DFT results

HfTi2O3 [#189] / PET-OMAD / thermal pressure coefficient at 300 K from a machine-learning potential: 4.29 MPa/K
ZrTe [#187] / PET-OMAD / thermal pressure coefficient at 300 K from a machine-learning potential: 2.65 MPa/K
ZrPtGe [#216] / PET-OMAD / thermal pressure coefficient at 300 K from a machine-learning potential: 3.20 MPa/K